Computed values

1. CrVO4-type iron orthovanadate, double counting: following, bands: pbesol, kelvin: 600, wavelength: 633: PBEsol+DMFT at 600 K with no U on the anions PM-state gap in the DMFT optical-response calculation 2.3 eV, reflectivity at 633 nm (DMFT) 18 %, optical absorption coefficient α at λ = 633 nm (DMFT) 0.0 per μm, threshold energy hν for an absorption coefficient of 5 per μm (insulator, DMFT) 2.4 eV, solar absorptance αs of a 200 nm thick film (DMFT) 20 % [experimental value: FeVO4 (P-1): optical gap 2.1 eV]